DFT results

Crystal; Symmetry; Theory; Result
SnBa3Te4; Pmm2, #25; HSE06; "unit cell volume 333.6 Å³; number of atoms in the cell 8"
BiZr8; I4/mmm, #139; r2SCAN; unit cell volume (18 atoms) 420.3 Å³
Hg3ZnCd2Mg2Te8; Cm, #8; PET-MAD-S 1.6 (machine-learned potential); "unit cell volume 1088 Å³; number of formula units Z 2"
SrBa2Na3P3; Amm2, #38; MACE-MPA-0 (machine-learned potential); "unit cell volume 496.9 Å³; number of atoms in the cell 18"